VCr₂C₂ in Cmcm, No. 63; r2SCAN+DMFT at 600 K with a fixed double counting, paramagnetic; paramagnetic DMFT band gap 0.0 eV; mass renormalisation factor within DMFT 1.35; Sommerfeld constant per formula unit calculated within DMFT 13.2 mJ/(mol K²); DMFT instantaneous local magnetic moment 1.984 Bohr magnetons
amorphous HfO2, C on O's site, mean over sites; DFT (r2SCAN) (remark: the same calculation in HSE06 failed its lab check; a learned potential made the glass); transition level ε(0/2-) measured from the VBM 2.51 eV
PbBi2Se2S2 in R-3m; r2SCAN+rVV10; ΔE_hull 1 meV/atom; cohesive energy per atom 3.33 eV atom⁻¹; density ρ 7.31 g/cm³; DFT+SOC formation energy -0.400 eV atom⁻¹
MgNiMn₃O₈ in R3̄m, No. 166; r2SCAN+U; r.m.s. amplitude of thermal vibration of Mg along the c-axis at T = 298 K 0.105 Å; root mean square atomic displacement (Mg, ⊥ c, 298 K) 0.061 Å; r.m.s. amplitude of thermal vibration of Ni along the c-axis at T = 298 K 0.061 Å; root mean square atomic displacement (Ni, ⊥ c, 298 K) 0.072 Å; r.m.s. amplitude of thermal vibration of Mn along the c-axis at T = 298 K 0.069 Å; root mean square atomic displacement (Mn, ⊥ c, 298 K) 0.051 Å
AuScAs₂O₇ in C2, No. 5; DFT (r2SCAN); elastic tensor component C11 152 GPa; elastic tensor component C12 44.4 GPa; elastic tensor component C13 79.3 GPa; elastic tensor component C22 130 GPa; elastic tensor component C23 84.8 GPa; elastic tensor component C33 153 GPa
Rb₂P₂S₆ in Immm, No. 71, evaluated at temperature T = 300 K; r2SCAN+rVV10; third-order anharmonic force in classically sampled thermal configurations as a percent of the harmonic force 18; percentage contribution of four-phonon processes to the scattering of heat-carrying phonons 25; tunnelling contribution as a percentage of thermal conductivity 13
LaV2Si2C in P4/mmm; DFT (r2SCAN); V–C nearest-neighbor distance 2.05 Å; shortest Si–Si distance 2.50 Å; La–C nearest-neighbor distance 2.79 Å
C₁₁H₁₅CrN₂O₁₀ in C2/c, No. 15; r2SCAN+rVV10; electron effective mass for density of states calculations 7.0 mₑ; effective DOS Nc (T = 300 K) 4.6e+20 cm⁻³; splitting between the lowest CB and the next like-spin CB 0.08 eV; hole eff. mass 9.8 mₑ; effective hole mass for density of states calculations 8.1 mₑ; effective valence band density of states (300 K) 5.8e+20 cm⁻³